Task: estimate the HSE06 result for BeSb2Sr2 (space group Cmc2_1, no. 36).
Answer: unit-cell volume (20 atoms) 638.9 Å³

Task: estimate the r²SCAN result for C4Nb4Ti (space group C2/m, no. 12).
Answer: volume of the conventional unit cell (18 atoms) 217.3 Å³ and volume per atom 12.07 Å³

Q: What does r²SCAN give for Cd5S4Se (space group Cm, no. 8)?
A: The unit cell volume is 522.2 Å³ and the number of formula units Z is 2.

Q: What does GFN1-xTB (tight binding) give for As6B7N (space group I-4m2, no. 119)?
A: The unit cell volume is 337.2 Å³, the number of atoms in the cell is 28 and the volume per atom is 12.04 Å³.

Task: estimate the PBE+D3(BJ) result for HfPtS4 (space group P2/m, no. 10).
Answer: unit-cell volume (Z = 1) 118.8 Å³ and volume per atom 19.81 Å³

Task: estimate the OFR2 result for Ga3LaPd2 (space group P6/mmm, no. 191).
Answer: unit cell volume 107.3 Å³, number of atoms in the cell 6 and volume per atom 17.89 Å³

Q: What does r²SCAN give for BiCaSbZn (space group I4/mmm, no. 139)?
A: The unit cell volume (Z = 4) is 431.0 Å³ and the volume per atom is 26.94 Å³.

Task: estimate the revPBE result for Mg4O8SiTi (space group P3m1, no. 156).
Answer: unit-cell volume (14 atoms) 163.2 Å³

Q: What does r²SCAN+rVV10 give for InNbOCl4 (space group C2)?
A: The cell volume is 330.5 Å³ and the number of formula units Z is 2.

Task: estimate the r²SCAN+rVV10 result for silver thioarsenate (space group Pmn2_1, no. 31).
Answer: unit cell volume 348.6 Å³, number of formula units Z 2 and volume per atom 21.79 Å³

Task: estimate the r²SCAN+D4 result for AgGaMg2S4 (space group I-42m, no. 121).
Answer: volume of the unit cell 349.6 Å³ and number of atoms in the cell 16

Task: estimate the MACE-MPA-0 (machine-learned potential) result for CrRh (space group Pmma, no. 51).
Answer: conventional cell volume (4 atoms) 52.59 Å³